First-principles data

Compound, Space group, Functional, Remark, Result
AgCuAl4, P3m1, HSE03, -, calculated bandgap energy 0.0 eV
Ba2AuZn4Al3, P-4m2, r²SCAN, -, Zn–Al nearest-neighbor distance 2.64 Å; Au–Zn nearest-neighbor distance 2.66 Å; Ba–Zn nearest-neighbor distance 3.50 Å
amorphous SiO2/HfO2 interface modified by an oxide layer of 75 at.% Li and 25 at.% Be on a cation basis, -, r²SCAN, a learned potential made the glass, ΔV_T -0.697 V; Δt (thickness added to the stack) 0.983 Å; formation energy per cation from the crystalline oxide -0.388 eV
LiGa(NH2)4, P2_1, r²SCAN+rVV10, -, out-of-plane distance between a layer's outermost nuclei 4.74 Å; layer-to-layer distance in the crystal 5.57 Å; nearest atom-pair distance across the interlayer gap 2.18 Å